With r²SCAN, we obtain for alpha-triphosphorus pentanitride (C2/c, monoclinic) a phonon contribution to the Helmholtz free energy (T = 50 K) of 119 meV per atom, a phonon contribution to the Helmholtz free energy (T = 100 K) of 118 meV per atom, a phonon contribution to the Helmholtz free energy (T = 200 K) of 114 meV per atom, a phonon contribution to the Helmholtz free energy (T = 298 K) of 105 meV per atom, a phonon contribution to the Helmholtz free energy (T = 600 K) of 51 meV per atom and a phonon contribution to the Helmholtz free energy (T = 1000 K) of -68 meV per atom.

With r²SCAN, we obtain for Mn2FeGe5 (P-4n2, tetragonal) a phonon contribution to the Helmholtz free energy (T = 50 K) of 33 meV per atom, a phonon contribution to the Helmholtz free energy (T = 100 K) of 30 meV per atom, a phonon contribution to the Helmholtz free energy (T = 200 K) of 13 meV per atom, a phonon contribution to the Helmholtz free energy (T = 298 K) of -15 meV per atom, a phonon contribution to the Helmholtz free energy (T = 600 K) of -142 meV per atom and a phonon contribution to the Helmholtz free energy (T = 1000 K) of -371 meV per atom.

Calculations on sodium yttrium oxide (C2/c, monoclinic) with r²SCAN yield a phonon contribution to the Helmholtz free energy (T = 50 K) of 53 meV per atom, a phonon contribution to the Helmholtz free energy (T = 100 K) of 52 meV per atom, a phonon contribution to the Helmholtz free energy (T = 200 K) of 42 meV per atom, a phonon contribution to the Helmholtz free energy (T = 298 K) of 23 meV per atom, a phonon contribution to the Helmholtz free energy (T = 600 K) of -72 meV per atom and a phonon contribution to the Helmholtz free energy (T = 1000 K) of -256 meV per atom.

With r²SCAN+rVV10, we obtain for Zn4MnTe5 (I-4, tetragonal) a phonon contribution to the Helmholtz free energy (T = 50 K) of 23 meV per atom, a phonon contribution to the Helmholtz free energy (T = 100 K) of 16 meV per atom, a phonon contribution to the Helmholtz free energy (T = 200 K) of -9 meV per atom, a phonon contribution to the Helmholtz free energy (T = 298 K) of -47 meV per atom, a phonon contribution to the Helmholtz free energy (T = 600 K) of -205 meV per atom and a phonon contribution to the Helmholtz free energy (T = 1000 K) of -474 meV per atom.

Calculations on Sc3MgRu2 (P4/mmm, tetragonal) with r²SCAN yield a phonon contribution to the Helmholtz free energy (T = 50 K) of 34 meV per atom, a phonon contribution to the Helmholtz free energy (T = 100 K) of 31 meV per atom, a phonon contribution to the Helmholtz free energy (T = 200 K) of 15 meV per atom, a phonon contribution to the Helmholtz free energy (T = 298 K) of -11 meV per atom, a phonon contribution to the Helmholtz free energy (T = 600 K) of -135 meV per atom and a phonon contribution to the Helmholtz free energy (T = 1000 K) of -358 meV per atom.

Calculations on TlGdS2 (R-3m, rhombohedral) with r²SCAN+rVV10 yield a phonon contribution to the Helmholtz free energy (T = 50 K) of 25 meV per atom, a phonon contribution to the Helmholtz free energy (T = 100 K) of 18 meV per atom, a phonon contribution to the Helmholtz free energy (T = 298 K) of -45 meV per atom, a phonon contribution to the Helmholtz free energy (T = 600 K) of -202 meV per atom and a phonon contribution to the Helmholtz free energy (T = 1000 K) of -469 meV per atom.

Calculations on Ba7Ti2Nb4O21 (R-3m, rhombohedral) with r²SCAN yield a phonon contribution to the Helmholtz free energy (T = 50 K) of 58 meV per atom, a phonon contribution to the Helmholtz free energy (T = 100 K) of 56 meV per atom, a phonon contribution to the Helmholtz free energy (T = 200 K) of 45 meV per atom, a phonon contribution to the Helmholtz free energy (T = 298 K) of 25 meV per atom, a phonon contribution to the Helmholtz free energy (T = 600 K) of -73 meV per atom and a phonon contribution to the Helmholtz free energy (T = 1000 K) of -259 meV per atom.

With r²SCAN, we obtain for praseodymium oxysulfide (P-3m1, trigonal) a phonon contribution to the Helmholtz free energy (T = 50 K) of 47 meV per atom, a phonon contribution to the Helmholtz free energy (T = 100 K) of 45 meV per atom, a phonon contribution to the Helmholtz free energy (T = 200 K) of 32 meV per atom, a phonon contribution to the Helmholtz free energy (T = 298 K) of 10 meV per atom, a phonon contribution to the Helmholtz free energy (T = 600 K) of -96 meV per atom and a phonon contribution to the Helmholtz free energy (T = 1000 K) of -296 meV per atom.

With r²SCAN+U, we obtain for SnVO4 (I41md, tetragonal) a phonon contribution to the Helmholtz free energy (T = 50 K) of 72 meV per atom, a phonon contribution to the Helmholtz free energy (T = 100 K) of 71 meV per atom, a phonon contribution to the Helmholtz free energy (T = 200 K) of 64 meV per atom, a phonon contribution to the Helmholtz free energy (T = 298 K) of 50 meV per atom, a phonon contribution to the Helmholtz free energy (T = 600 K) of -28 meV per atom and a phonon contribution to the Helmholtz free energy (T = 1000 K) of -186 meV per atom.

With r²SCAN, we obtain for CuMg3Sn2S8 (Imm2, orthorhombic) a phonon contribution to the Helmholtz free energy (T = 50 K) of 39 meV per atom, a phonon contribution to the Helmholtz free energy (T = 100 K) of 37 meV per atom, a phonon contribution to the Helmholtz free energy (T = 200 K) of 22 meV per atom, a phonon contribution to the Helmholtz free energy (T = 298 K) of -3 meV per atom, a phonon contribution to the Helmholtz free energy (T = 600 K) of -120 meV per atom and a phonon contribution to the Helmholtz free energy (T = 1000 K) of -335 meV per atom.

With r²SCAN, we obtain for Be2SeS (I-42d) a phonon contribution to the Helmholtz free energy (T = 50 K) of 68 meV per atom, a phonon contribution to the Helmholtz free energy (T = 100 K) of 66 meV per atom, a phonon contribution to the Helmholtz free energy (T = 200 K) of 59 meV per atom, a phonon contribution to the Helmholtz free energy (T = 298 K) of 44 meV per atom, a phonon contribution to the Helmholtz free energy (T = 600 K) of -38 meV per atom and a phonon contribution to the Helmholtz free energy (T = 1000 K) of -202 meV per atom.

Calculations on Si2Se3S (Cm, monoclinic) with r²SCAN+rVV10 yield a phonon contribution to the Helmholtz free energy (T = 50 K) of 43 meV per atom, a phonon contribution to the Helmholtz free energy (T = 100 K) of 38 meV per atom, a phonon contribution to the Helmholtz free energy (T = 200 K) of 19 meV per atom, a phonon contribution to the Helmholtz free energy (T = 298 K) of -10 meV per atom, a phonon contribution to the Helmholtz free energy (T = 600 K) of -137 meV per atom and a phonon contribution to the Helmholtz free energy (T = 1000 K) of -364 meV per atom.